crystal; space group; system; method; remark; result; lab value
fcc Ir; #225; no spin; r2SCAN+rVV10; -; "density 22.67 g/cm3; energy of cohesion 7.60 eV per atom; density of states at the Fermi energy 0.859 per eV per atom"; Ir (Fm-3m): density = 22.4 g/cm³ (from specific gravity), cohesive energy = 6.93 eV per atom
Cs₂NbBr₄F₂; #12; -; r2SCAN+rVV10; -; "electron effective mass along [010] 16 m₀; effective mass of electrons along the crystallographic a axis 20 m₀"; -
CsK₂Fe₃(P₂O₇)₂Cl; #2; -; r2SCAN+U; -; "magnetic transition temperature from mean-field theory (MFT) 51 K; Curie–Weiss temperature -27 K; spin wave (SW) bandwidth W_SW 6.8 meV; maximum magnon propagation speed 1.8 km/s; slowest spin-wave velocity v_sw 0.11 km/s"; -
Fr₂TlFeO₄; #82; -; r2SCAN+U; -; "average Bader charge of Fr 0.85 e; average Bader charge of Tl 1.42 e; average Bader charge of Fe 1.79 e; average Bader charge of O -1.23 e"; -
ZrNi₄Sn; #216; -; r²SCAN; -; "mean vibrational wavenumber of the Zr sublattice 148 cm⁻¹; mean vibrational wavenumber of the Ni sublattice 185 cm⁻¹; mean vibrational wavenumber of the Sn sublattice 122 cm⁻¹"; -
Sr₈Mn₃N₈; #12; -; r²SCAN; -; magnetic moment per atom 0.05 Bohr magnetons per atom; -
GdCo₂In; #51; -; r²SCAN; -; "abs(C_Q) for In 92.5 MHz; highest nuclear quadrupole resonance frequency of indium 15.3 MHz"; -
ordered AlP₀.₅As₀.₅; #31; +2.4% uniaxial strain along [010]; DD-r2SCANH; -; calculated band-gap energy 2.31 eV; -
melt-quenched amorphous Si₀.₆₇B₀.₁₉Al₀.₁₄OxNy (N/(N+O) = 0.6); -; -; r2SCAN with HSE06's shift; a learned potential made the glass; "calculated Tauc gap 4.83 eV; n (λ = 633 nm) 1.799"; -
BaZn; #221; -; r²SCAN; -; minimum Ba–Zn interatomic distance 3.53 Å; -
Pd4Si3Ge; Pm; -; SevenNet-0 (machine-learned potential); doubtful: it relaxed to a cell whose proportions differ from the given one's by over 8%; lowest zone-centre optic mode frequency (negative when imaginary) 64.79 cm⁻¹; -
Nb2MoTe4Se2; R3m; -; r2SCAN+rVV10; -; "volume dependence of the magnetic moment, ∂ln m/∂ln V 0.90; bulk modulus 32.8 GPa"; -
CaAsS₃; #14; -; r²SCAN; -; "arsenic 4s occupation number per atom 1.4; arsenic 4s band centre (filled states only, valence band top at zero) -12.42 eV; arsenic 4p occupation number per atom 2.9; sulfur 3p occupation number per atom 4.8; sulfur 3p band centre (filled states only, valence band top at zero) -1.86 eV"; -
BaSrZn₂Bi₄; #107; -; r2SCAN+rVV10; -; "barium electric field gradient (V_zz) 0.57 ×10²¹ V/m²; (V_xx − V_yy)/V_zz at the Ba site 0.00; abs(C_Q) for Ba 3.23 MHz; highest nuclear quadrupole resonance frequency of barium 1.61 MHz; strontium electric field gradient (V_zz) 0.87 ×10²¹ V/m²; (V_xx − V_yy)/V_zz at the Sr site 0.00"; -
CsSn2MoF8; P-1; -; r2SCAN+U; -; "E_above_hull 31 meV per atom; density 4.47 g/cm3; formation enthalpy with spin-orbit coupling -2.638 eV per atom"; -
RbZn₄(BO₃)₃; #13; Be(B), site 2f at 0.5 0.65 0.25; r2SCAN with HSE06 band edges; further charges may be stable; "transition level ε(0/-1) measured from the VBM 1.18 eV; transition level ε(0/-1) measured down from the CBM 3.59 eV"; -